Calculated properties

## NiVB (Cmcm)
DFT (r2SCAN) results
density: 7.04 g/cm³
energy above competing phases: 43 meV/atom
cohesive energy: 5.75 eV/atom
states at Fermi level: 0.61 per eV per atom

## Hg2Ag2P2Se5S3 (P1)
DFT (r2SCAN) results
density: 5.699 g/cm³
mean distance to the nearest neighbour: 2.272 Å
lattice constant a: 6.494 Å
lattice constant b: 6.681 Å
lattice constant c: 7.857 Å
mean distance from S to its nearest neighbour: 2.055 Å

## ZrNiGe (P-62m)
DFT (r2SCAN) results
density: 7.91 g/cm³
energy above competing phases: 98 meV/atom
cohesive energy: 5.50 eV/atom
states at Fermi level: 0.51 per eV per atom

## amorphous As23Te77 (at.%)
r2SCAN+rVV10 results
density: 5.533 g/cm³
mean coordination: 2.357
mean bond length: 2.732 Å
formation energy: 0.122 eV/atom

## SnGa2CdAs4 (I-42m)
DFT (r2SCAN) results
density: 5.47 g/cm³
energy above competing phases: 25 meV/atom
cohesive energy: 2.99 eV/atom

## Ti2Na2Sb2O (I4/mmm)
r2SCAN+rVV10 results
density: 4.71 g/cm³
energy above competing phases: -42 meV/atom
cohesive energy: 4.20 eV/atom
states at Fermi level: 0.14 per eV per atom

## amorphous Si56Mg39Ti5 oxide
r2SCAN+rVV10 results
remark: a learned potential made the glass
density: 2.758 g/cm³
Young's modulus: 89.526 GPa
mean coordination of the cations: 4.364
mean bond length: 1.812 Å
formation energy: -2.990 eV/atom

## PdSiS3 (Pbam)
rev-vdW-DF2 results
density: 3.63 g/cm³
energy above competing phases: 15 meV/atom

## ScFe2CaN3 (Pmmm)
DFT (r2SCAN) results
density: 4.51 g/cm³
energy above competing phases: 159 meV/atom
cohesive energy: 5.12 eV/atom
states at Fermi level: 0.26 per eV per atom

## ReNb3 (Pm-3n)
DFT (r2SCAN) results
density: 11.17 g/cm³
energy above competing phases: 69 meV/atom
cohesive energy: 6.87 eV/atom
states at Fermi level: 0.81 per eV per atom

## GaZn15 (P-6m2)
DFT (r2SCAN) results
density: 7.39 g/cm³

## CuAcAs2 (P21/m)
r2SCAN+rVV10 results
density: 8.16 g/cm³
energy above competing phases: -16 meV/atom
cohesive energy: 4.48 eV/atom
states at Fermi level: 0.13 per eV per atom

## CuIrHf (Cmcm)
DFT (r2SCAN) results
density: 14.97 g/cm³
energy above competing phases: 27 meV/atom
cohesive energy: 6.47 eV/atom
states at Fermi level: 0.58 per eV per atom

## TiCu2O5 (P21/m)
DFT (r2SCAN) results
density: 5.14 g/cm³
energy above competing phases: 199 meV/atom
cohesive energy: 4.77 eV/atom

## amorphous W70B30
DFT (r2SCAN) results
remark: a learned potential made the glass
density: 16.6 g/cm³

## Sn2Ag (P63/mmc)
DFT (PBEsol) results
density: 8.272 g/cm³
mean distance to the nearest neighbour: 2.987 Å
lattice constant a: 3.264 Å
lattice constant c: 15.03 Å
mean distance from the Sn site to its 12 nearest neighbours: 3.239 Å

## BiGa4Au3Ca2 (P-4m2)
DFT (r2SCAN) results
density: 8.84 g/cm³

## amorphous (SiO2)0.556(SrO)0.374(Al2O3)0.07
r2SCAN+rVV10 results
remark: a learned potential made the glass
density: 3.22 g/cm³

## amorphous Sb35Te27Se38 (at.%)
r2SCAN+rVV10 results
remark: a learned potential made the glass
density: 5.520 g/cm³
Young's modulus: 20.3 GPa
mean bond length: 2.740 Å
formation energy: -0.105 eV/atom

## Ta2HfB2 (P4/mbm)
DFT (r2SCAN) results
density: 14.28 g/cm³
energy above competing phases: 130 meV/atom
cohesive energy: 7.51 eV/atom
states at Fermi level: 0.47 per eV per atom

## NiAs2S4 (Pbam)
r2SCAN+rVV10 results
density: 3.66 g/cm³
energy above competing phases: 66 meV/atom
cohesive energy: 3.56 eV/atom

## amorphous (La2O3)0.527(HfO2)0.275(SiO2)0.198
r2SCAN+rVV10 results
remark: a learned potential made the glass
density: 6.440 g/cm³
Young's modulus: 91.597 GPa
mean coordination of the cations: 6.396
mean bond length: 2.357 Å
formation energy: -3.662 eV/atom

## Co2PdZn2 (P4/nmm)
DFT (r2SCAN) results
density: 9.27 g/cm³
cohesive energy: 3.51 eV/atom
states at Fermi level: 0.59 per eV per atom

## ScBi3S3Te3 (Pm)
r2SCAN+rVV10 results
density: 6.480 g/cm³
mean distance to the nearest neighbour: 2.792 Å
lattice constant a: 7.238 Å
lattice constant b: 4.096 Å
lattice constant c: 10.25 Å
β of the conventional cell: 104.0 °